According to DFT (r2SCAN), calcite-type indium borate has a specific heat at 300 K of 0.460 J/(g K). At the DFT (r2SCAN) level, scandium aluminate perovskite shows a specific heat at 300 K of 0.737 J/(g K). At the DFT (r2SCAN) level, MgZnS2 (space group P-4m2) shows a specific heat at 300 K of 0.580 J/(g K).